Computed values

Within PET-OMAD-S (machine-learned potential), WTi3C4 in P-6m2 is found to have a lowest optical phonon at the zone centre (negative if imaginary) of -57.10 cm⁻¹.